First-principles data

crystal & space group & method & remark & result & experiment \\
\hline
trigonal uranium sesquinitride & P-3m1, trigonal & r2SCAN & - & density 12.54 g/cc; atomisation energy per atom 6.70 eV per atom; DOS at EF 0.35 per eV per atom & density 12.24 g/cm³ (β, hexagonal, theoretical density) \\
LaPdZnGa2 & I-4m2 & r2SCAN & - & density 7.62 g/cc & - \\
MnScHf2N4 & P4/mmm & r2SCAN & - & density 9.51 g/cc; E_hull (compound itself excluded from the hull) 9 meV per atom; atomisation energy per atom 6.61 eV per atom; DOS at EF 0.23 per eV per atom & - \\
rhombohedral Ag3Al & R3, rhombohedral & r2SCAN & - & density 8.68 g/cc; E_hull (compound itself excluded from the hull) -4 meV per atom; atomisation energy per atom 3.11 eV per atom; DOS at EF 0.16 per eV per atom & Ag3Al (Mn type (cP20), P4332): density 8.7 g/cm³ \\
cubic Nb7Ge & Pm-3, cubic & r2SCAN & - & density 8.46 g/cc; E_hull (compound itself excluded from the hull) 18 meV per atom; atomisation energy per atom 6.29 eV per atom; DOS at EF 0.90 per eV per atom & - \\
W6Fe7 & R-3m & r2SCAN & - & density 14.42 g/cc; E_hull (compound itself excluded from the hull) 129 meV per atom; atomisation energy per atom 6.06 eV per atom; DOS at EF 0.90 per eV per atom & - \\
tetragonal Cr2Si & I4/mcm, tetragonal & r2SCAN & - & density 5.48 g/cc; E_hull (compound itself excluded from the hull) 95 meV per atom; atomisation energy per atom 3.98 eV per atom; DOS at EF 0.61 per eV per atom & - \\
Fe2NiPt4In & Fmmm & r2SCAN & - & density 15.14 g/cc; mean NN distance 2.649 Å; lattice constant a 7.540 Å; lattice parameter b 7.858 Å; lattice parameter c 15.78 Å; mean interatomic distance between iron and its 12 nearest neighbouring atoms 2.718 Å & - \\
cubic U3Sb4 & I-43d, cubic & r2SCAN+rVV10 & - & density 10.2 g/cc & - \\
trigonal Cu2ZnAs2 & P3m1, trigonal & r2SCAN+rVV10 & - & density 6.65 g/cc; E_hull (compound itself excluded from the hull) 155 meV per atom; atomisation energy per atom 3.18 eV per atom; DOS at EF 0.21 per eV per atom & - \\
trigonal Sn3SeTe2 & P-3m1, trigonal & r2SCAN & - & density 6.257 g/cc; mean NN distance 3.105 Å; lattice constant a 4.428 Å; lattice parameter c 10.79 Å; average of the 6 shortest interatomic distances from the Sn site 3.127 Å & - \\
V2O5 & Pnma & r2SCAN+rVV10 & - & density 3.49 g/cc; E_hull (compound itself excluded from the hull) 26 meV per atom; atomisation energy per atom 5.93 eV per atom & V2O5 (Pmmn): density 3.335 g/cm³, cohesive energy 5.56 eV per atom \\
orthorhombic SmIrIn2 & Cmcm, orthorhombic & r2SCAN+rVV10 & - & density 10.79 g/cc; E_hull (compound itself excluded from the hull) -6 meV per atom; DOS at EF 0.58 per eV per atom & - \\
amorphous Zr60Hf32La8 oxide & - & r2SCAN+rVV10 & a learned potential made the glass & density 6.843 g/cc; Young's modulus (Y) 135.909 GPa; average cation coordination 6.555; average nearest-neighbor bond length 2.157 Å; formation energy E_f -3.702 eV per atom & - \\
amorphous Sn–Ge–Se (10 at.% Sn, 26 at.% Ge and 64 at.% Se) & - & r2SCAN+rVV10 & a learned potential made the glass & density 4.50 g/cc & - \\
orthorhombic stannous tungstate & Pnna, orthorhombic & r2SCAN+rVV10 & - & density 7.49 g/cc; E_hull (compound itself excluded from the hull) 4 meV per atom; atomisation energy per atom 5.94 eV per atom & - \\
monoclinic Y2GaGe & P2_1/m, monoclinic & r2SCAN & - & density 5.72 g/cc; E_hull (compound itself excluded from the hull) 0 meV per atom; atomisation energy per atom 4.65 eV per atom; DOS at EF 0.54 per eV per atom & - \\
tetragonal EuZn7Ni8(CN)32 & P-42m, tetragonal & r2SCAN & - & density 2.17 g/cc; E_hull (compound itself excluded from the hull) 257 meV per atom; atomisation energy per atom 5.44 eV per atom & - \\
orthorhombic La3SbSe6 & Cmc2_1, orthorhombic & r2SCAN+rVV10 & - & density 5.56 g/cc & - \\
tetragonal ordered Sn0.25Ge0.5Si0.25 & I-42d, tetragonal & r2SCAN & - & density 4.92 g/cc; atomisation energy per atom 3.88 eV per atom & - \\
SrCaYInTe4 & P2/m & r2SCAN & - & density 5.04 g/cc; E_hull (compound itself excluded from the hull) 24 meV per atom; atomisation energy per atom 3.99 eV per atom & - \\
trigonal Sc2Rh3Sn & P-3m1, trigonal & r2SCAN & elastically unstable & density 8.71 g/cc & - \\
NaDyW2O8 & I-4 & r2SCAN & - & density 7.50 g/cc; E_hull (compound itself excluded from the hull) -25 meV per atom & - \\
Cu3Ga2VO6 & C2/m & r2SCAN+U & - & density 5.93 g/cc; E_hull (compound itself excluded from the hull) 19 meV per atom & - \\
tetragonal CuMg15S16 & I4/mmm, tetragonal & r2SCANh & - & density 2.79 g/cc; E_hull (compound itself excluded from the hull) 27 meV per atom & - \\
monoclinic lithium triborate & P2_1, monoclinic & r2SCAN & - & density 3.03 g/cc; E_hull (compound itself excluded from the hull) 158 meV per atom; atomisation energy per atom 6.25 eV per atom & LiB3O5 (Pna21): density 2.47 g/cm³ (single crystal) \\
orthorhombic AgAlTeSe & I2_12_12_1, orthorhombic & r2SCAN+rVV10 & - & density 5.22 g/cc; E_hull (compound itself excluded from the hull) 27 meV per atom; atomisation energy per atom 3.57 eV per atom & - \\
rhombohedral Cd2GeI6 & R-3m, rhombohedral & r2SCAN+rVV10 & - & density 5.45 g/cc; E_hull (compound itself excluded from the hull) 0 meV per atom; atomisation energy per atom 2.29 eV per atom & - \\
amorphous gallium indium zinc oxide (Ga0.38In0.34Zn0.28O1.36) & - & r2SCAN+rVV10 & a learned potential made the glass & density 5.835 g/cc; Young's modulus (Y) 98.5 GPa; average cation coordination 4.72; average nearest-neighbor bond length 2.010 Å; formation energy E_f -1.80 eV per atom & - \\
rhombohedral Ba3Sc4O9 & R-3, rhombohedral & PBEsol & - & density 5.388 g/cc; mean NN distance 2.185 Å; lattice constant a 5.757 Å; lattice parameter c 23.70 Å; average Ba-site bond length (first coordination sphere) 2.740 Å & - \\
CaF2-type PtGa2 & - & PBEsol & - & density 10.71 g/cc; E_hull (compound itself excluded from the hull) 8 meV per atom; DOS at EF 0.38 per eV per atom & - \\
amorphous Al0.53Si0.34Y0.13Ox & - & r2SCAN+rVV10 & a learned potential made the glass & density 3.133 g/cc; Young's modulus (Y) 107.542 GPa; average cation coordination 4.511; average nearest-neighbor bond length 1.837 Å; formation energy E_f -3.204 eV per atom & - \\